DFT results

With HSE06+BSE, we obtain for LiAgMoO4 in I-4 a binding energy E_bind of the lowest momentum-direct exciton of 1.373 eV, a spectral position of the lowest-energy bright exciton of 3.070 eV and a BSE refractive index at 589 nm of 2.058.

With DFT (r2SCAN), we obtain for Mg3ScN3 in I4132 a volume per atom of 12.7 Å³/atom.

Calculations on Cd3Se2S in Cc with r²SCAN+rVV10 shifted to the HSE06 gap yield a calculated absorption edge offset above E_g of 0.04 eV, a direct absorption onset at α = 10 μm⁻¹ of 3.01 eV, a direct absorption coefficient at 589 nm of 4.9 per μm and an ideal solar cell efficiency for a 0.5 μm thick absorber with direct absorption only of 27.6 %.

Calculations on Y2Pd3Zn in P6_3/mmc with DFT (r2SCAN) yield a 4d-projected local density of states at the Fermi level per eV per yttrium atom of 0.79, a 4d-projected local density of states at the Fermi level per eV per palladium atom of 0.20 and a 3d-projected local density of states at the Fermi level per eV per zinc atom of 0.010.